First-principles data

PET-OMat-S (machine-learned potential) predicts that HfRhPtIn in I-4m2 has a conventional cell volume (8 atoms) of 139.1 Å³ and a volume per atom of 17.38 Å³. HSE06+D3 predicts that chalcopyrite SnBeAs2 has a conventional cell volume of 338.6 Å³ and a number of formula units Z of 4. r2SCAN gives YGa3 in R-3m a unit-cell volume (hexagonal axes) of 688.3 Å³ and a number of atoms in the cell of 36. r2SCAN predicts that Ga2Ba3Ge4 in C2/m has a volume of the conventional unit cell (Z = 2) of 487.3 Å³. MACE-MPA-0 (machine-learned potential) gives Al2Ga2N3As in R3m a volume of the unit cell (hexagonal axes, 24 atoms) of 322.0 Å³ and a volume per atom of 13.42 Å³. LDA gives In2GaBP4 in Amm2 a unit cell volume (16 atoms) of 316.0 Å³ and a volume per atom of 19.75 Å³. PET-MAD-S 1.6 (machine-learned potential) gives InAlAsBi in Pmm2 a volume of the conventional unit cell of 120.1 Å³ and a number of formula units Z of 1. r2SCAN gives AlNi7Ca2P3 in I-4m2 a volume of the conventional unit cell of 355.9 Å³ and a number of atoms in the cell of 26. PBEsol predicts that Ga2In2Mg4SrBa in Amm2 has a volume of the conventional unit cell of 524.7 Å³ and a number of formula units Z of 2. PET-OMat-S (machine-learned potential) gives Ga6Ni2RuCo3 in I4mm a unit cell volume of 299.3 Å³ and a number of atoms in the cell of 24. r2SCAN predicts that Sc2Sb in P4/nmm has a unit-cell volume (Z = 2) of 139.4 Å³ and a volume per atom of 23.24 Å³. r2SCAN predicts that ZnAg2 in I4/mmm has a unit-cell volume of 96.42 Å³, a number of formula units Z of 2 and a volume per atom of 16.07 Å³. r2SCAN predicts that Cs4PtCN2 in C2/m has a volume of the conventional unit cell of 551.0 Å³ and a number of formula units Z of 2. r²SCAN+SOC gives AgCsAsCl6 in C2 a unit cell volume of 609.2 Å³, a number of formula units Z of 2 and a volume per atom of 33.84 Å³. LDA gives BiZnBr in Cmcm a unit cell volume of 355.2 Å³ and a number of atoms in the cell of 12. r2SCAN gives Ni4Ga3Si in R3 a volume of the conventional unit cell (hexagonal axes, Z = 3) of 286.1 Å³. SevenNet-0 (machine-learned potential) gives ferroelectric LN in R3c a conventional cell volume (hexagonal axes) of 334.1 Å³ and a number of formula units Z of 6. r²SCAN+rVV10 predicts that Nb5Te2S2 in C2/m has a conventional cell volume (Z = 2) of 342.5 Å³. PBEsol gives In3Au2Co in P3m1 a conventional cell volume of 116.0 Å³ and a number of formula units Z of 1. r2SCAN gives Pb3SnCaS5 in Imm2 a cell volume V (20 atoms) of 513.5 Å³ and a volume per atom of 25.68 Å³. r2SCAN predicts that tungsten(VI) oxide in P2_12_12_1 has a unit cell volume of 539.8 Å³ and a number of atoms in the cell of 32. HSE06 gives Mg2Co10As3P in C2 (remark: doubtful: it relaxed to a cell whose proportions differ from the given one's by over 8%) a unit cell volume of 466.3 Å³, a number of atoms in the cell of 32 and a volume per atom of 14.57 Å³. PET-MAD-S 1.6 (machine-learned potential) gives NiAs-type BiRh in P6_3/mmc a volume of the conventional unit cell of 84.77 Å³, a number of atoms in the cell of 4 and a volume per atom of 21.19 Å³. HSE06 gives ZnAl2Ga2RuSc3 in Amm2 a conventional cell volume (18 atoms) of 317.4 Å³.